Calculated properties

| Crystal | Symmetry | Theory | Result |
|---|---|---|---|
| NpTeCl | Pmmn | r2SCAN+rVV10 | unit cell volume (6 atoms) 212.1 Å³ |
| cubic Ca₁₂Cu₆Al | No. 204 | DFT-r2SCAN | unit cell volume 1075 Å³; number of formula units Z 2 |
| rhombohedral ordered Sn₀.₅Ge₀.₅Se | No. 160 | DFT-PBE | unit cell volume (hexagonal axes, 12 atoms) 311.3 Å³ |
| Sc4SbS4 | C2/m | DFT-HSE06 | unit cell volume 388.6 Å³; number of atoms in the cell 18 |